{"formula": "monoclinic Nb₂Ta₂VAl", "sg": "C2/m, #12", "xc": "PET-MAD-S 1.6 (machine-learned potential)", "volume of the conventional unit cell [Å³]": 208.5, "number of formula units Z": 2}
{"formula": "cubic Rh₂ZnIn", "sg": "Fm3̄m, #225", "xc": "r2SCAN+rVV10", "volume of the conventional unit cell [Å³]": 235.7, "number of atoms in the cell": 16}
{"formula": "Ta4Al3GaB4", "sg": "Cm", "xc": "DFT-r2SCAN", "volume of the conventional unit cell [Å³]": 298.6, "number of formula units Z": 2, "volume per atom [Å³]": 12.44}
{"formula": "monoclinic C₅H₄N₂O₇U", "sg": "P2₁/c, #14", "xc": "r2SCAN+rVV10", "volume of the conventional unit cell [Å³]": 799.5, "number of formula units Z": 4}